crystal; space group; method; resistivity rise at 300 K [% per K]; resistivity at 77 K [μΩ cm]; resistivity of 8nm wire along best of three axes at 300 K [μΩ cm]; current weighted mean free path at 300 K [nm]; Drude lifetime at 300 K [fs]; electronic thermal conductivity by Wiedemann Franz at 300 K [W/(m K)]
SnZn5Nd2; Cmcm, No. 63; r2SCAN meta-GGA; 0.35; 11; 49; 5.4; 9.6; 13
Ga7Ni3; Im-3m, No. 229; r2SCAN meta-GGA; 0.36; 2.7; 41; 12; 13; 48
Ru3NiY2; R-3m, No. 166; r2SCAN meta-GGA; 0.36; 6.3; 41; 6.8; 11; 20
Zr3NbC2N2; R-3m; r2SCAN meta-GGA; 0.44; 2.1; 33; 4.7; 5.6; 32
Y2Ni3PdGe4; P-4m2; r2SCAN meta-GGA; 0.36; 3.8; 31; 5.6; 9.3; 32
SnPd2SrSi; P4/nmm, No. 129; r2SCAN meta-GGA; 0.35; 6.9; 40; 5.8; 6.5; 22
LaCoNiAs2; P4/nmm; r2SCAN meta-GGA; 0.35; 6.8; 41; 4.8; 8.9; 20
Ga3Ir2Ti3; P-62m, No. 189; PBEsol + spin-orbit coupling; 0.37; 12; 72; 4.3; 12; 8.5
RuMg2Y2; I4/mmm, No. 139; r2SCAN meta-GGA; 0.36; 1.9; 18; 14; 20; 60
B2 WMo; Pm-3m; PBEsol + spin-orbit coupling; 0.38; 0.77; 16; 14; 14; 110